Computed values

- Mn<sub>6</sub>FeCo in P4/mmm, No. 123: r²SCAN+DMFT at 600 K with a fixed double counting, paramagnetic, from the conductivity under 0.5 eV plasma energy from the DMFT conductivity integrated up to 0.5 eV 4.94 eV
- Mn<sub>2</sub>FeB<sub>4</sub> in Immm, No. 71, double counting: fixed, bands: r2scan, kelvin: 600, wavelength: 5000: r²SCAN+DMFT at 600 K with a fixed double counting, paramagnetic, from the conductivity under 0.5 eV plasma energy from the DMFT conductivity integrated up to 0.5 eV 4.16 eV